Computed values

Within MACE-MPA-0 (machine-learned potential), cubic V₆RhPd (Pm3̄) is found to have a volume of the conventional unit cell of 108.8 Å³ and a number of formula units Z of 1.
monoclinic Cu₂MgHfSe₄ (Pm) was studied in r2SCAN, where its unit-cell volume (8 atoms) equals 167.2 Å³.
beta′-TaRu was studied in RPBE, where its volume of the conventional unit cell equals 32.51 Å³ and its number of atoms in the cell equals 2.
orthorhombic NdThOs₃Si₃ (Pmmn) was studied in r2SCAN, where its cell volume equals 299.8 Å³ and its number of formula units Z equals 2.
tetragonal FeCoPd₂ (I4̄m2) was studied in PBE, where its unit cell volume (8 atoms) equals 108.5 Å³.
Within rev-vdW-DF2, rhombohedral AlBPSb (R3m) is found to have a cell volume (hexagonal axes, Z = 3) of 223.3 Å³.
tetragonal VCr₇ (I4/mmm) was studied in PET-OMat-S (machine-learned potential), where its cell volume V (Z = 2) equals 187.6 Å³.
orthorhombic W₂CoPt (Pmm2) was studied in EAM (force field), where its volume of the unit cell equals 61.52 Å³ and its number of atoms in the cell equals 4.
Within PBE+D4, rock-salt NaBr (Fm-3m) is found to have a cell volume V (Z = 4) of 215.0 Å³ and a volume per atom of 26.87 Å³.
Within r2SCAN, CaLaInSn (Pmmm) is found to have a conventional cell volume (4 atoms) of 118.0 Å³.
tetragonal V₃W₂Al (P4/mmm) was studied in r2SCAN, where its volume of the conventional unit cell (6 atoms) equals 86.45 Å³.
Within PBE, tetragonal CePt₂Sn₂ (P4/nmm) is found to have a conventional cell volume (Z = 2) of 228.8 Å³.